First-principles data

## GaV2O5 (gallium vanadium oxide) [C2/c]
r²SCAN+U results
maximum altermagnetic splitting ΔE_max: 0.40 eV
average altermagnetic spin splitting: 0.095 eV
energy of the lowest non-altermagnetic order relative to the lowest altermagnetic order: 3.5 meV per magnetic atom

## MgV2S4 (magnesium vanadium sulfide) [C2/m]
SevenNet-l3i5 (machine-learned potential) results
lowest q = 0 optical phonon frequency ν_opt (minus sign if imaginary): 133.4 1/cm

## CuTa2(P2O7)3 [P2_1/c]
r²SCAN+U results
ΔE_hull: 0.0 meV/atom
mass per unit volume: 3.99 g/cm3
formation energy E_f calculated with spin–orbit coupling (SOC): -2.529 eV/atom

## InGaPAs [Pmm2], (010) surface, 10.2 Å film
HSE results
calculated electronic band gap: 1.30 eV